Calculated properties

r2SCAN run on SnMo6S8 (P2/m, no. 10) finished: cell volume V (Z = 1) = 264.8 Å³
r2SCAN+SOC run on CaHfIrGa (F-43m, no. 216) finished: conventional cell volume (16 atoms) = 282.0 Å³
r2SCAN run on ReNi2 (Cmcm, no. 63) finished: unit cell volume (12 atoms) = 141.1 Å³
HSE06 run on BiRhO3 (Cmcm) finished: unit cell volume (Z = 4) = 241.2 Å³
r2SCAN+rVV10 run on RhBiSe (P213, no. 198) finished: unit-cell volume = 251.5 Å³, number of atoms in the cell = 12
PET-OMAD-S (machine-learned potential) run on LaIn2N3 (P-3m1, no. 164) finished: volume of the unit cell (Z = 1) = 85.23 Å³
PBE+D3(BJ) run on AsPSe3 (C2/m, no. 12) finished: unit cell volume (Z = 4) = 435.1 Å³, volume per atom = 21.75 Å³
r2SCAN run on Mg2Ti3NbSn2 (Pmm2, no. 25) finished: conventional cell volume (8 atoms) = 151.3 Å³
r2SCAN run on Hf9Ti3Ga4N2 (I4mm, no. 107) finished: cell volume = 622.3 Å³, number of formula units Z = 2
r2SCAN run on Hf2ZrPd4Sb4 (I-42m) finished: cell volume (Z = 2) = 499.8 Å³
r2SCAN run on Zn9Ga4Te11 (Pm, no. 6) finished: unit cell volume (24 atoms) = 684.7 Å³, volume per atom = 28.53 Å³
r2SCAN+rVV10 run on Li5Hg3 (P63/mcm, no. 193) finished: volume of the conventional unit cell = 295.2 Å³, number of atoms in the cell = 16
PBEsol run on Mg2GeO4 (Imma) finished: conventional cell volume = 576.0 Å³, number of formula units Z = 8
r2SCAN run on MoRe7Fe4 (R3m, no. 160) finished: conventional cell volume (hexagonal axes, 36 atoms) = 504.4 Å³
LDA run on WNb (Pm-3m) finished: unit cell volume (2 atoms) = 32.16 Å³
vdW-DF-cx run on Ag3SBr (R3, no. 146) finished: volume of the unit cell (hexagonal axes, Z = 3) = 329.2 Å³, volume per atom = 21.95 Å³
PBE run on hetaerolite (ZnMn2O4) finished: volume of the conventional unit cell = 310.5 Å³, number of atoms in the cell = 28
PBE+D3(BJ) run on Al2B2P3N (Imm2, no. 44) finished: unit cell volume (Z = 4) = 494.4 Å³, volume per atom = 15.45 Å³
r2SCAN run on Zn5Cu3 (P4/mmm) finished: unit-cell volume = 102.5 Å³, number of atoms in the cell = 8, volume per atom = 12.81 Å³
r2SCAN+rVV10 run on MgZn3Hg2S5Se (Cm, no. 8) finished: unit cell volume (Z = 2) = 533.9 Å³, volume per atom = 22.25 Å³
PET-OMAD-S (machine-learned potential) run on CdBeSSe (P3m1, no. 156) finished: unit cell volume = 164.9 Å³, number of formula units Z = 2, volume per atom = 20.62 Å³
SevenNet-l3i5 (machine-learned potential) run on tetragonal SrHfO3 (I4/mcm) finished: cell volume = 278.4 Å³, number of formula units Z = 4
SevenNet-l3i5 (machine-learned potential) run on Ni3Te2 (P21/m) finished: cell volume = 174.9 Å³, number of atoms in the cell = 10
HSE06 run on Cs4RbCuSb2 (R-3m, no. 166) finished: unit cell volume (hexagonal axes, 24 atoms) = 1079 Å³, volume per atom = 44.94 Å³
MACE-MPA-0 (machine-learned potential) run on MgAlAsO (Pca21) finished: unit-cell volume (Z = 4) = 274.0 Å³, volume per atom = 17.13 Å³
PET-OMat-S (machine-learned potential) run on Cu2ZnGeTe4 (I-42m) finished: unit cell volume = 448.2 Å³, number of formula units Z = 2
AM05 run on BaAlSi (P-6m2, no. 187) finished: unit-cell volume = 80.91 Å³, number of formula units Z = 1
MACE-MPA-0 (machine-learned potential) run on Zn2Mn3O5 (I4/mmm, no. 139) finished: unit cell volume = 222.8 Å³, number of formula units Z = 2, volume per atom = 11.14 Å³
r2SCAN+rVV10 run on RbVP2S7 (C2) finished: unit-cell volume (Z = 2) = 523.8 Å³, volume per atom = 23.81 Å³
PBEsol run on Gd2PdAl4Si2 (I4/mmm, no. 139) finished: cell volume (Z = 2) = 335.5 Å³
r2SCAN run on BiNiSe (P213, no. 198) finished: unit-cell volume = 240.6 Å³, number of atoms in the cell = 12
GFN1-xTB (tight binding) run on WTi2S2Se4 (P3m1) (remark: doubtful: it relaxed to a cell whose proportions differ from the given one's by over 8%) finished: volume of the unit cell = 164.6 Å³, number of formula units Z = 1